DFT results

| Compound | Space group | System | Functional | Remark | Calculated band gap [eV] |
|---|---|---|---|---|---|
| LiWBr$_6$ | C2/m, no. 12 | - | r2SCAN+U+rVV10 | - | 1.26 |
| CaZrSiF$_2$ | P3m1, no. 156 | - | HSE | - | 1.18 |
| Ta2V0.083Mg0.917O6 | P42/mnm | random alloy | HSE | - | 1.64 |
| RbFeGaF$_6$ | P312, no. 149 | shear strain of +2.4% between the [0001] and [1$\bar{1}$00] directions | rSCAN | doubtful: the cells may be in different spin or electronic states, so their differences needn't come from the stated change | 1.06 |